Calculated properties

| compound | symmetry | system | method | remark | result |
|---|---|---|---|---|---|
| Mg2NbN3 | #15 | O on the N site (O_N), site 4e at 0 0.1 0.25, in the growth that favours it most | r2SCAN with HSE06 band edges | further charges may be stable | defect formation energy at the valence band maximum (q = +1) -0.91 eV; defect formation energy at the valence band maximum (q = 0) 1.37 eV |
| Pd2PtZn8 | #12 | - | DFT (r2SCAN) | - | electric field gradient (EFG) Vzz at palladium nuclei -1.40 ×10²¹ V/m²; magnitude of CQ(Pd) 22.3 MHz; highest nuclear quadrupole resonance frequency of palladium 6.65 MHz |
| amorphous tin-oxygen (33.3 at.% Sn and 66.7 at.% O) | - | Al on the Sn site (Al_Sn), mean over sites, Fermi level at the valence band's top, against fcc Al and grey Sn | DFT (r2SCAN) | the same calculation in HSE06 failed its lab check; a learned potential made the glass | formation energy of the 0 charge state -1.76 eV; formation energy of the -1 charge state -1.49 eV |
| Li3Mn2Cl7 | #36 | - | r2SCAN+U | - | me* 3.80 m₀ |
| a-Hf0.73Lu0.11Si0.11Ta0.05Ox | - | - | DFT (r2SCAN) | a learned potential made the glass | static dielectric constant 17.3 |
| La2FeSbO7 | Imma | at 300 K | r2SCAN+U | - | a-axis lattice thermal conductivity 2.4 W m-1 K-1; lattice thermal conductivity along the b axis 3.2 W m-1 K-1; LTC along the c-axis 2.8 W m-1 K-1 |
| Ta3V6MnSi2 | #156 | - | DFT (r2SCAN) | - | mean atomic volume 14.3 A^3/atom |
| TaAlGe | I4mm | on the lattice of WAlGe | hybrid DFT (HSE06) | - | electronic density of states near the Fermi level (within about 0.2 eV) 0.547 states/eV per atom; average Fermi velocity 4.892 10⁵ m/s |